Computed values

MACE-MPA-0 (machine-learned potential) gives rock-salt CdS in Fm-3m a unit cell volume (8 atoms) of 166.9 Å³.
PBE0 predicts that rhombohedral F3 Li1 Mg1 in R3c has a unit cell volume (hexagonal axes, 30 atoms) of 300.0 Å³.
r2SCAN+SOC predicts that TaNb2Au6Ga3 in Cmmm has a unit cell volume (24 atoms) of 407.3 Å³.
BEEF-vdW gives tetragonal C3 Y2 Zr1 in I4/mmm a volume of the unit cell of 182.3 Å³ and a number of atoms in the cell of 12.
r²SCAN gives B20 RuGe in P2_13 a cell volume of 114.5 Å³ and a number of atoms in the cell of 8.
HSE predicts that monoclinic Ag1 Ga1 Se3 Zn1 in Cm has a volume of the conventional unit cell of 293.9 Å³ and a number of atoms in the cell of 12.
GGA-PBE gives cubic Bi1 Cs1 F6 in Fm-3m a unit-cell volume (Z = 4) of 1028 Å³.
GGA-PBE gives CaAl2Si2-type BaCd2As2 in P-3m1 a unit cell volume (5 atoms) of 141.5 Å³.
optPBE-vdW predicts that trigonal B1 Sc2 in P-3m1 has a volume of the conventional unit cell of 63.11 Å³ and a number of formula units Z of 1.
r²SCAN predicts that LiCaN in Pnma has a volume of the conventional unit cell (12 atoms) of 169.7 Å³.
MACE-MPA-0 (machine-learned potential) gives tetragonal Mg1 O4 Zn3 in I-42m a unit cell volume of 197.4 Å³, a number of formula units Z of 2 and a volume per atom of 12.34 Å³.
GGA-PBEsol gives rhombohedral O6 Ti1 V3 in R3 (remark: doubtful) a unit cell volume (hexagonal axes) of 287.9 Å³ and a number of atoms in the cell of 30.
r²SCAN predicts that TbInSe2 in R-3m has a cell volume V (hexagonal axes, Z = 3) of 344.6 Å³ and a volume per atom of 28.72 Å³.
PET-OMat-S (machine-learned potential) predicts that Ca3Sn in Pm-3m has a volume of the unit cell of 127.3 Å³ and a number of formula units Z of 1.
r²SCAN gives Ni2HfTiO6 in R3 a cell volume (hexagonal axes) of 317.9 Å³ and a number of formula units Z of 3.
r2SCAN+rVV10 predicts that monoclinic Bi2 K1 in P2_1/m has a unit cell volume (6 atoms) of 216.5 Å³.